DFT results

compound	space group	case	theory	remark	result
Mg3Ta2O8	C2/c	electrons	r²SCAN+SOC	The electrons are so heavy that they may hop rather than move in bands, which the calculation assumes	Seebeck coefficient at 900 K (doping 1e+18 per cm³) -857 μV/K; Seebeck coefficient at 900 K (doping 1e+19 per cm³) -658 μV/K; Seebeck coefficient at 900 K (doping 1e+20 per cm³) -460 μV/K; Seebeck coefficient at 900 K (doping 1e+21 per cm³) -262 μV/K
Na2ScInCl6	No. 146	-	AK13	-	computed smallest direct gap 3.188 eV
Sr3CuFe2O8	No. 25	-	r²SCAN+U	-	mean phonon frequency 282 cm-1; Debye temperature of the mean phonon frequency 542 K; widest phonon gap 0 cm-1; zero point energy 52.5 meV/atom; isochoric specific heat at 298 K 0.518 J/(g K)
C12H8CdN8	No. 15	-	r²SCAN+rVV10 shifted to the HSE06 gap	-	refractive index at 589 nm (along c) 1.61; refractive index at 589 nm (along b) 2.00; refractive index at 589 nm (perpendicular to the bc plane) 2.43
hexagonal Mg(0001) deposited on rhombohedral Y2C(0001)	-	-	r²SCAN+rVV10	-	work of separation 1.70 J/m²; shortest distance across 3.23 Å; contact potential -0.124 eV
NiSi2	No. 64	-	r2SCAN meta-GGA	-	colour CIELAB (L*) 74; colour CIELAB (a*) 1; colour CIELAB (b*) -2; colour CIELAB (C*) 2
CaScZnGa	F-43m	-	r2SCAN meta-GGA	-	shear modulus 39.0 GPa; Young's modulus 95.9 GPa; Poisson ratio 0.23; density 4.34 g/cm³; hydrostatic bulk modulus 59.3 GPa; universal anisotropy index 0.69
NbWCo2	No. 12	-	r2SCAN meta-GGA	-	largest atomic moment 1.87 μB; magnetisation 0.00 T; size of the spin polarisation at Fermi level 0.00 %; lead of parallel spins over the best other order -4 meV per magnetic atom
Pb2MgSn3Se6	No. 12	-	HSE06 hybrid DFT	-	computed band gap 0.79 eV
ScMgAu2Zn2 (10-11)	No. 164	Sc termination above Zn	r2SCAN meta-GGA	-	work function 3.51 eV
Ni2Cu	No. 164	-	r2SCAN meta-GGA	-	density 9.29 g/cm³
BiZrGe2O8	I-4m2	-	r2SCAN meta-GGA	-	shear modulus 71.7 GPa; Young's modulus 189 GPa; Poisson ratio 0.32; density 6.36 g/cm³; hydrostatic bulk modulus 173 GPa; universal anisotropy index 1.4
FeIrO5	No. 2	-	r²SCAN+U	-	plasma frequency 1.98 eV; rms Fermi velocity 2.18 ×10⁵ m/s; resistivity times mean free path 29.7 ×10⁻¹⁶ Ω m²; lowest plasma frequency 1.46 eV; highest plasma frequency 2.32 eV; resistivity times mean free path along best axis 21.7 ×10⁻¹⁶ Ω m²
Ba3Pt4As4	No. 71	-	r2SCAN meta-GGA	-	formation energy -0.99 eV per atom
La3AuO6	No. 10	hole-type charge carriers	HSE06+SOC	-	Seebeck coefficient at 300 K (doping 1e+18 per cm³) 667 μV/K; Seebeck coefficient at 300 K (doping 1e+19 per cm³) 470 μV/K; Seebeck coefficient at 300 K (doping 1e+20 per cm³) 276 μV/K; Seebeck coefficient at 300 K (doping 1e+21 per cm³) 104 μV/K
MnCoGe	No. 189	-	r2SCAN meta-GGA	metallic, and in good metals electrons carry most of the heat	bulk over shear modulus 1.76; longitudinal sound speed 5.52 km/s; transverse sound speed 3.14 km/s; mean sound speed 3.49 km/s; Debye temperature 446 K; minimum lattice thermal conductivity 1.2 W/(m K)
ScZrAu2	No. 123	-	r2SCAN meta-GGA	-	wavelength (dip in reflectance) 440 nm; reflectance (dip in reflectance) 30 %
SrTaF7	No. 11	conduction electrons	r²SCAN+SOC	The electrons are so heavy that they may hop rather than move in bands, which the calculation assumes	Seebeck coefficient at 900 K (doping 1e+18 per cm³) -861 μV/K; Seebeck coefficient at 900 K (doping 1e+19 per cm³) -663 μV/K; Seebeck coefficient at 900 K (doping 1e+20 per cm³) -464 μV/K; Seebeck coefficient at 900 K (doping 1e+21 per cm³) -264 μV/K
CaMn2SnO6	No. 146	for T = 300 K	r²SCAN+U	-	cubic forces at classical thermal displacements percent of harmonic 15; four phonon percent of heat carrying phonons scattering 5; tunnelling percent of conductivity 4
C10H10N4O3	C2	-	r²SCAN+rVV10 shifted to the HSE06 gap	-	refractive index at long wavelengths 1.84; electronic permittivity 3.37; refractive index at 589 nm 1.91; birefringence at long wavelengths 0.313; birefringence at 589 nm 0.367; Abbe number 13
ScRhO3	R3c	-	r2SCAN meta-GGA	-	formation energy -2.37 eV per atom
Mo3Pd5 (001)	No. 25	-	r2SCAN meta-GGA	-	adsorption energy of H by r2SCAN -0.52 eV; adsorption energy of S by r2SCAN -2.371 eV; adsorption energy of H less that of S by r2SCAN 1.86 eV
Hf3TiO8	P-1	O vacancy, site 2i at 0.43 0.66 0.92	r²SCAN with HSE06 band edges	further charges may be stable	zero phonon line (hole capture at charge +1) 3.70 eV; relaxation energy (hole capture at charge +1) 1.26 eV; mean phonon energy (hole capture at charge +1) 44 meV; lower bound on the Huang Rhys factor (hole capture at charge +1) 28.8; emission peak if radiative (hole capture at charge +1) 2.44 eV
MgTi3Co4 (0001)	No. 166	-	r2SCAN meta-GGA	on the Co side of (0001), with the saddle 0.66 eV below the gas	barrier to splitting gaseous NH3 in r2SCAN 0.00 eV
C8H6N2O2	No. 2	-	r²SCAN+rVV10	-	nearest neighbours (H–N) 1.01 Å; nearest neighbours (C–H) 1.08 Å; nearest neighbours (C–N) 1.16 Å; nearest neighbours (C–O) 1.24 Å; nearest neighbours (C–C) 1.37 Å
B20 CrGe	No. 198	-	DFT-LDA	-	magnetic moment 0.41 μB per atom
La5Sn3C	No. 193	recoil-free γ-ray resonance absorption by tin-119	r2SCAN meta-GGA	-	isomer shift against CaSnO3 or SnO2 (Sn) 1.97 mm/s; quadrupole splitting (Sn) -1.39 mm/s; field gradient Vzz (Sn) 16.4 ×10²¹ V/m²; field gradient's asymmetry (Sn) 0.41
Na2Sb4O11	R-3c	temperature: 300	HSE06 hybrid DFT	-	lattice thermal conductivity in its best direction at 300 K by the Boltzmann equation in HSE06 4.97 W/(m K); mean lattice thermal conductivity with one isotope of each element at 300 K by the Boltzmann equation in HSE06 3.86 W/(m K); share of the heat-carrying phonons' scattering that is by four-phonon collisions at 300 K by the Boltzmann equation in HSE06 12.5 %; free path beyond which half of the heat is carried at 300 K by the Boltzmann equation in HSE06 37.7 nm; lattice thermal conductivity along a at 300 K by the Boltzmann equation in HSE06 3.30 W/(m K); lattice thermal conductivity along b at 300 K by the Boltzmann equation in HSE06 3.30 W/(m K)
Ag3InF6	No. 14	-	r2SCAN meta-GGA	-	volume 14.8 Å³ per atom
Pr2O2Se	No. 164	conduction electrons	r²SCAN+SOC	-	highest power factor over relaxation time (300 K) 6.5 ×10¹⁰ W/(m K² s); highest power factor over relaxation time (600 K) 17 ×10¹⁰ W/(m K² s); highest power factor over relaxation time (900 K) 30 ×10¹⁰ W/(m K² s)
FeCu3	No. 187	-	r2SCAN meta-GGA	-	magnetic moment 0.71 μB per atom
NbPd2Al	No. 123	-	HISS	-	computed band gap 0.00 eV